Simulation summary

zirconium(I) chloride (space group R-3m) / optB86b-vdW / cell volume (hexagonal axes): 269.2 Å³ / number of formula units Z: 6